{"compound": "tetragonal Cu₂BaS₂", "method": "PET-OMat-S (machine-learned potential)", "cell volume V [Å³]": 193.7, "number of formula units Z": 2}
{"compound": "He", "space_group": "P63/mmc", "method": "LDA", "cell volume [Å³]": 20.40, "number of atoms in the cell": 2}
{"compound": "AgSrBaSb", "space_group": "F4̄3m, No. 216", "method": "AM05", "volume of the conventional unit cell [Å³]": 524.1, "number of atoms in the cell": 16}
{"compound": "Co₂YP₂", "space_group": "I4/mmm, No. 139", "method": "HSE06", "volume of the conventional unit cell [Å³]": 136.3, "number of atoms in the cell": 10}
{"compound": "orthorhombic CuSe₂", "method": "MACE-MPA-0 (machine-learned potential)", "remark": "doubtful: it relaxed to a cell whose proportions differ from the given one's by over 8%", "volume of the conventional unit cell [Å³]": 125.2, "number of formula units Z": 2, "volume per atom [Å³]": 20.86}
{"compound": "HfZrTiSe6", "space_group": "P312", "method": "rev-vdW-DF2", "volume of the unit cell [Å³]": 214.5, "number of atoms in the cell": 9}
{"compound": "TaWSe2Te2", "space_group": "P3m1", "method": "PBE+D3(BJ)", "conventional cell volume [Å³]": 135.7, "number of atoms in the cell": 6}
{"compound": "PbAuSb", "space_group": "F4̄3m, No. 216", "method": "LDA", "unit cell volume (12 atoms) [Å³]": 310.1}
{"compound": "WSi₃O₈", "space_group": "C2, No. 5", "method": "PBE", "volume of the unit cell (Z = 2) [Å³]": 398.0, "volume per atom [Å³]": 16.59}
{"compound": "WZnSrBaO₆", "space_group": "F4̄3m, No. 216", "method": "HSE06", "cell volume (Z = 4) [Å³]": 519.1}
{"compound": "B6As", "space_group": "R-3m", "method": "PBEsol", "volume of the conventional unit cell (hexagonal axes) [Å³]": 385.7, "number of atoms in the cell": 42}
{"compound": "CeBa₂N₂", "space_group": "C2/m, No. 12", "method": "r2SCAN+rVV10", "unit cell volume (Z = 4) [Å³]": 503.6, "volume per atom [Å³]": 25.18}
{"compound": "Ni₂FePt₂Si₂", "space_group": "C2/m, No. 12", "method": "PBEsol", "unit-cell volume (Z = 2) [Å³]": 172.1}
{"compound": "GaAlSb₂", "space_group": "P3m1, No. 156", "method": "PBEsol", "unit cell volume [Å³]": 115.7, "number of formula units Z": 1}
{"compound": "GaPtZr₄", "space_group": "I422, No. 97", "method": "r2SCAN+SOC", "cell volume [Å³]": 242.9, "number of atoms in the cell": 12, "volume per atom [Å³]": 20.25}
{"compound": "Rh₂Cr₃O₁₂", "space_group": "R3̄, No. 148", "method": "r2SCAN+U", "unit cell volume (hexagonal axes) [Å³]": 1481, "number of atoms in the cell": 102}